Simulation summary

monoclinic C₁₅H₁₄BrN₃O₄ (P2₁) by r2SCAN+rVV10 → energy above the hull (EAH) 327 meV atom⁻¹, E_coh 4.91 eV per atom, D_calc 1.76 g/cc
trigonal Al₃AgTi₂ (P3m1) by PET-OMat-S (machine-learned potential) → ΔHf -0.11 eV per atom
tetragonal Zn₄Y₃Sr (P4/mmm) by r2SCAN → bare intraband plasma frequency ħω_p 3.98 eV, lowest bare plasma energy over all polarisations 3.45 eV, lowest bulk plasmon energy 12.26 eV, solar absorptance of an opaque sample 45 %, VLT (10 nm film) 28 %, hyperbolic window width 0.00 eV
cubic BiYF₆ (Fm3̄m) by r2SCAN → vib. free energy (50 K) 35 meV atom⁻¹, vib. free energy (100 K) 29 meV atom⁻¹, vib. free energy (200 K) 7 meV atom⁻¹, vib. free energy (298 K) -25 meV atom⁻¹, vib. free energy (600 K) -166 meV atom⁻¹, vib. free energy (1000 K) -410 meV atom⁻¹
(221̄)-oriented monoclinic Mg₃Te₂S surface (Cc) by r2SCAN+rVV10 → surface energy σ 0.64 J/m2
Sr3WO6 (R-3), O vacancy, site 18f at 0.03 0.18 0.41 by r2SCAN with HSE06 band edges (remark: further charges may be stable) → ε(+2/+1) − Ev 3.35 eV, Ec − ε(+2/+1) 1.38 eV, ε(+1/0) − Ev 4.06 eV, Ec − ε(+1/0) 0.67 eV
monoclinic LaP₇ (P2₁/c), substitutional chromium impurity at the phosphorus site by the study of a defect (r2SCAN, against HSE06's band edges) → ΔHf of the defect at EF = E_VBM + Eg/2 in its most favorable growth limit 2.32 eV
cubic Cu₄RuSc (F4̄3m) by r2SCAN → EFG Vzz (Sc) 0.00 ×10²¹ V/m², EFG Vzz (Ru) 0.00 ×10²¹ V/m², EFG Vzz (Cu) -0.62 ×10²¹ V/m², quadrupole asymmetry parameter for copper 0.00, magnitude of e²qQ/h at the Cu site 3.31 MHz, Cu NQR frequency ν_NQR (highest line) 1.66 MHz
(010)-oriented orthorhombic NbCoBa₄O₈ surface (Cmmm), top layer O, then Ba₂O by r2SCAN+U → μ_loc (topmost Co atoms) 2.92 Bohr magnetons
fluorite-type Sn₂Pt (Fm3̄m) by r2SCAN → bulk elastic modulus 106 GPa
tetragonal Zr₂YN₃ (I4/mmm) by HSE12 → calculated band gap 0.00 eV
monoclinic FePTe (P2₁/c) by r2SCAN+SOC (remark: The undoped crystal's own electrons and holes change the coefficient by 10 μV/K or more up to 10¹⁹ per cm³ at 900 K, and the second set's often at heavier doping and lower temperature too. Those values, of which some even have their sign reversed, hang on the gap, and on giving electrons and holes the same relaxation time. r2SCAN usually makes a gap too narrow) → S_undoped(600 K) -310 μV K⁻¹, S_undoped(900 K) -306 μV K⁻¹
Cd4ZnSTe4 (Cm) by r2SCAN → calculated band gap 1.08 eV
GaN–amorphous Al₀.₆Sr₀.₄O₁.₃ interface by r2SCAN with hybrid band edges (remark: a learned potential made the glass; this method failed a lab check: barrier for electrons) → band offset CBM(Al₀.₆Sr₀.₄O₁.₃) − CBM(GaN) 2.00 eV
Ag2CdSnTe4 (I-42m), holes by r2SCAN+SOC (remark: The undoped crystal's own electrons and holes change the coefficient by 10 μV/K or more up to 10¹⁹ per cm³ at 300 K, up to 10¹⁹ at 600 K and up to 10²⁰ at 900 K, and the second set's often at heavier doping and lower temperature too. Those values, of which some even have their sign reversed, hang on the gap, and on giving electrons and holes the same relaxation time. r2SCAN usually makes a gap too narrow. HSE06 gives these bands a gap of 0.38 eV) → maximum S²σ/τ at 600 K for abs(S) ≥ 100 μV/K 16 ×10¹⁰ W/(m K² s)
tetragonal Zn₄PtPd₃Sr₂ (P4̄m2) by r2SCAN → shortest Pd–Zn bond length 2.54 angstrom, shortest Pt–Zn bond length 2.55 angstrom, shortest Sr–Zn bond length 3.30 angstrom